Calculated properties

- delta-Pd2Al3: r²SCAN total spin moment 0.00 μB/formula unit
- Ti3Nb2Ge3 in P63/mcm, #193: r²SCAN magnetic moment per formula unit 0.00 μB
- BeAu2HfTe4 in P-42m: HSE06 net magnetic moment per formula unit 0.00 μB
- Ag9Ir13S24 in P-31m, #162: HSE06 magnetic moment per formula unit 0.00 μB
- Cu2Al2TeSe3 in C2: HSE06 magnetic moment 0.00 μB per formula unit
- YPtSi in Pnma, #62: r²SCAN net magnetic moment per formula unit 0.00 μB
- Fe3Ir4 in I4/mmm: r²SCAN net magnetic moment 0.00 μB per formula unit
- lithium borocarbide in P63/mmc, #194: optB86b-vdW total spin moment 0.00 μB/formula unit
- CaAuOF in R3m, #160: r²SCAN net moment 0.00 μB/formula unit
- InS in R-3m: r²SCAN+rVV10 net magnetic moment per formula unit 0.00 μB
- VRhPt2 in Amm2: r²SCAN magnetic moment 0.2 μB per formula unit
- wolframite-type manganese molybdate in P2/c, #13: LDA (remark: other calculations of this phase find no net moment) total spin moment 5.00 μB per formula unit
- Cu2GaRhO4 in R-3m, #166: r²SCAN magnetic moment 0.00 μB per formula unit
- UTaC2 in R-3m, #166: r²SCAN net moment 0.00 μB/formula unit
- SrI2Br4 in I41/a, #88: r²SCAN+rVV10 total magnetic moment 0.00 μB per formula unit
- stannite Cu2CdSiTe4 in I-42m: r²SCAN+rVV10 net magnetic moment 0.00 μB/formula unit
- NaGaSiS4 in I-4, #82: HSEsol magnetic moment 0.00 μB per formula unit
- Ru8Ga4Sn9 in C2/c, #15: r²SCAN total magnetic moment 0.00 μB/formula unit
- Ti8CrGa2 in Immm: r²SCAN net moment 0.00 μB per formula unit
- YCoNi2 in R-3m, #166: r²SCAN magnetic moment 2.01 μB per formula unit
- BeGeN2 in I-42d, #122: HSE06 net moment per formula unit 0.00 μB
- Ba3Fe2CuO8 in Pmmm: WC (remark: another spin order may be lower) net moment per formula unit 7.65 μB
- NiB3 in Imma, #74: r²SCAN (remark: the magnetic order is undecided) net moment 0.19 μB per formula unit
- Ca3Hf2Ge in Pmmn, #59: r²SCAN (remark: the magnetic order is undecided) total spin moment 0.10 μB/formula unit